[r²SCAN+rVV10] BiGeNbSe6 in P-31m, trigonal: cell volume (18 atoms) = 509.4 Å³
[PET-OMat-S (machine-learned potential)] intermetallic Rh3CoRu3Ti in Pmm2, orthorhombic: cell volume (Z = 1) = 109.7 Å³